Within DFT-r2SCAN, tetragonal ThCo2P2 in P4/nmm is found to have a shortest Co–P bond length of 2.24 Å and a shortest Th–Co bond length of 3.02 Å.
Cu3SiAsSe3 in Pmn21 was studied in DFT-r2SCAN, where its magnetic moment equals 0.00 μB per atom.
hexagonal MgTi4SnC2 in P-6m2 was studied in DFT-r2SCAN, where its resistivity–mean free path product along the worst axis equals 89.8 ×10⁻¹⁶ Ω m².
Within DFT-r2SCAN, olivine-type Mg2GeSe4 is found to have a u_rms(Mg) along a at 298 K of 0.120 Å, a square root of the b-axis mean-square displacement of Mg at 298 K of 0.122 Å, a u_rms,∥c(Mg, 298 K) of 0.115 Å, a u_rms(Ge) along a at 298 K of 0.098 Å, a square root of the b-axis mean-square displacement of Ge at 298 K of 0.101 Å and a u_rms,∥c(Ge, 298 K) of 0.083 Å.
tetragonal Ba2Nb4O7 in I4/mmm was studied in DFT-r2SCAN, where its bulk modulus equals 163 GPa.
Within DFT-r2SCAN, PbFCl-type BaHCl is found to have a single-axis rms displacement u_rms (Ba, 298 K) of 0.104 Å, a single-axis rms displacement u_rms (H, 298 K) of 0.167 Å and a single-axis rms displacement u_rms (Cl, 298 K) of 0.127 Å.
Within HSE06 with spin–orbit coupling, trigonal Rb2PtC2 in P-3m1 is found to have a 900 K intrinsic carrier concentration of 2.9e+16 per cm³.
Electrons in the conduction band of monoclinic Rb2PaF7 in C2/c was studied in r²SCAN with spin–orbit coupling (remark: The electrons are so heavy that they may hop rather than move in bands, which the calculation assumes), where its Seebeck coefficient (1e+18 cm⁻³ doping, 300 K) equals -821 uV/K, its Seebeck coefficient (1e+19 cm⁻³ doping, 300 K) equals -622 uV/K, its Seebeck coefficient (1e+20 cm⁻³ doping, 300 K) equals -424 uV/K and its Seebeck coefficient (1e+21 cm⁻³ doping, 300 K) equals -221 uV/K.
Within DFT-HSE06, the (110) surface of YGe3 in Cmcm (11.8 Å film) (remark: doubtful: it includes the strain energy of another functional's geometry) is found to have a surface energy of 1.14 J m-2.
Within r²SCAN+rVV10, tetragonal Pd5As3 in P4/ncc is found to have a magnetic moment of 0.00 μB per atom.
Within DFT-r2SCAN, NaEuCu2F8 in I422 is found to have an electron effective mass m* of 46.00 m0.
Within DFT-r2SCAN, cubic IrSb3 in Im-3 is found to have an electric field gradient V_zz at Sb of -18.2 ×10²¹ V/m², an asymmetry parameter η of the Sb EFG tensor of 0.71, a magnitude of C_Q(Sb) of 239 MHz and a max. NQR freq. (Sb) of 66.3 MHz.
Within r²SCAN+U, the (110) surface of CoSO4 in Cmcm (ending in half a plane of Co over O) is found to have a magnetization integrated within the sphere around each topmost Co atom of 2.51 Bohr magnetons.
Hf3Te2 in I4/mmm was studied in r²SCAN+rVV10, where its bare Drude plasma energy equals 3.07 eV, its smallest principal Drude plasma energy ħω_p equals 1.27 eV, its lowest bulk plasmon energy equals 18.34 eV, its solar absorptance α_s (opaque) equals 60 %, its visible light transmission (VLT) through a 10 nm film equals 39 % and its hyperbolic window width equals 0.00 eV.
trigonal Si6C5Sn in P3m1 (at 1 GPa) was studied in r²SCAN+rVV10, where its calculated E_g equals 0.00 eV.
Within DFT-r2SCAN, rhombohedral V3W3Ge2 in R32 is found to have an interband ε_2 at 0.5 eV of 52, an interband ε_2 at 0.75 eV of 51, an interband ε_2 at 1 eV of 42, an interband ε_2 at 1.25 eV of 36, an interband ε_2 at 1.5 eV of 37 and an interband ε_2 at 2 eV of 34.
CaCoO3 in P21/m was studied in r²SCAN+U shifted to the HSE06 gap, where its n_∞ equals 2.83, its high-frequency relative permittivity equals 8.03, its refractive index at a wavelength of 589 nm equals 3.81, its birefringence in the long-wavelength limit equals 0.604, its optical birefringence at 589 nm equals 1.657 and its photon energy hν at the 1 per micron onset of direct absorption equals 2.15 eV.
Within r²SCAN+rVV10, CsEuHgTe3 in Cmcm is found to have a shortest Hg–Te bond length of 2.80 Å, a shortest Eu–Te bond length of 3.18 Å and a shortest Cs–Te bond length of 3.81 Å.
Within r²SCAN+rVV10, trigonal RaPbSO6 in P312 is found to have a heat of formation of -1.51 eV atom⁻¹.
Within r²SCAN+rVV10, C11H12Au2Cl8N2 in Ima2 is found to have an electric field gradient V_zz at N of -2.91 ×10²¹ V/m², an asymmetry parameter η of the N EFG tensor of 0.41, a magnitude of C_Q(N) of 1.44 MHz and a max. NQR freq. (N) of 1.22 MHz.
A potassium atom occupying a barium lattice site in monoclinic BaIn2O4 in P21/c (site 4e at 0.08 0.24 0.44) was studied in r²SCAN with HSE06 band edges, where its unpaired electron number in the q = +1 state equals 0.00, its unpaired electron number in the q = 0 state equals 1 and its unpaired electron number in the q = -1 state equals 0.00.
hcp Ag (+2% biaxial strain in the (11-20) plane, other dimensions held) was studied in DFT-HSE06, where its min. optical phonon freq. at Γ (imag. as negative) equals 60.57 cm^-1.
tetragonal Sr5Pd2Ag in I4/mcm was studied in DFT-r2SCAN, where its n(Pd 4d) per atom summed over filled states equals 9.7, its Pd 4d-band center vs. E_F (occupied states) equals -2.80 eV, its n(Ag 4d) per atom summed over filled states equals 9.9 and its Ag 4d-band center vs. E_F (occupied states) equals -4.74 eV.
tetragonal Sr2FeO3Cl in P4/nmm (at 600 K) was studied in r²SCAN+U, where its a-axis lattice thermal conductivity equals 2.6 W/m·K, its lattice thermal conductivity along the b axis equals 2.6 W/m·K and its c-axis lattice thermal conductivity equals 0.88 W/m·K.